| crystal | space group | functional | result |
|---|---|---|---|
| La₂ZrPt₃Si₄ | P4̄m2 | r2SCAN | field gradient Vzz (La) 4.40 ×10²¹ V/m²; field gradient's asymmetry (La) 0.60; quadrupole coupling size (La) 21.9 MHz; highest NQR line (La) 4.52 MHz; field gradient Vzz (Zr) 1.82 ×10²¹ V/m²; field gradient's asymmetry (Zr) 0.00 |
| Fdd2 TiP2S6(100) on Pna21 ZnGeN2(010) | - | r2SCAN+rVV10 with HSE06 band edges | valence offset (film less substrate) -0.34 eV; conduction offset (film less substrate) -1.28 eV |